DFT results

Crystal	Symmetry	Method	Result
trigonal AlZnLiF6	P312	r2SCAN meta-GGA	unit-cell volume (Z = 1) 89.55 Å³
monoclinic Ba2N6BrF	Pm	PET-MAD-S 1.6 (machine-learned potential)	volume of the conventional unit cell (10 atoms) 193.6 Å³
TiV7O16	P1	r2SCAN meta-GGA	volume of the conventional unit cell (Z = 1) 246.2 Å³
LaBiO2Se	P21/m	r²SCAN+D4	cell volume 210.0 Å³; number of formula units Z 2
cubic TiAl6Cu10Te16	I-43m	r²SCAN+rVV10	cell volume V (Z = 2) 1721 Å³
monoclinic Al4PtCo2	C2/m	r2SCAN meta-GGA	unit cell volume (14 atoms) 188.0 Å³
CdZnTe2	Fdd2	PET-OMat-S (machine-learned potential)	unit cell volume 1048 Å³; number of formula units Z 8
rhombohedral CoRh	R-3m	MACE-MPA-0 (machine-learned potential)	volume of the unit cell (hexagonal axes, 6 atoms) 77.76 Å³
orthorhombic CdAuZr	Pnma	r2SCAN meta-GGA	conventional cell volume (Z = 4) 241.9 Å³; volume per atom 20.16 Å³
tetragonal NbScSi	P4/nmm	r2SCAN meta-GGA	volume of the conventional unit cell (Z = 2) 111.8 Å³; volume per atom 18.63 Å³
YScGa4Al2N8	I-4m2	PET-OMAD-S (machine-learned potential)	volume of the conventional unit cell 391.9 Å³; number of formula units Z 2; volume per atom 12.25 Å³
tetragonal GaSiSb	P41212	r²SCANh	volume of the conventional unit cell 625.9 Å³; number of atoms in the cell 24; volume per atom 26.08 Å³